Simulation summary

HfAgGa2 in P4/mmm / DFT-r2SCAN / CIE L* 79 / color coordinate a* -1 / color parameter b* 0.00 / C*_ab 1
Mg5Pd6Au in Immm / DFT-r2SCAN / CIE L* 82 / color coordinate a* 1 / color parameter b* 4 / C*_ab 5
Au6GaAl in I4/mmm / DFT-r2SCAN / CIE L* 84 / color coordinate a* 3 / color parameter b* 12 / C*_ab 12
Y2Mg2Ag in I4/mmm / DFT-r2SCAN / CIE L* 84 / color coordinate a* -5 / color parameter b* 8 / C*_ab 10
Sr2ZrPt7Ge3 in I-4m2 / DFT-r2SCAN / CIE L* 79 / color coordinate a* -2 / color parameter b* 4 / C*_ab 5
La2Ir2Sn in Immm / DFT-r2SCAN / CIE L* 73 / color coordinate a* 2 / color parameter b* -2 / C*_ab 2
PtAs in P-3m1 / DFT-r2SCAN / CIE L* 81 / color coordinate a* -6 / color parameter b* -5 / C*_ab 8
Pd5CuIn2 in Pbam / DFT-r2SCAN / CIE L* 84 / color coordinate a* 0.00 / color parameter b* 7 / C*_ab 7
Ta2W4Mo in R-3m / DFT-r2SCAN / CIE L* 80 / color coordinate a* 1 / color parameter b* 3 / C*_ab 3
LaPtAgSn2 in P4/nmm / DFT-r2SCAN / CIE L* 75 / color coordinate a* 0.00 / color parameter b* 3 / C*_ab 3
In4SnTe3 in I4/mcm / r2SCAN+rVV10 / CIE L* 85 / color coordinate a* 1 / color parameter b* 1 / C*_ab 1
LaMgPd4Ga2 in R-3m / DFT-r2SCAN / CIE L* 81 / color coordinate a* 2 / color parameter b* 13 / C*_ab 14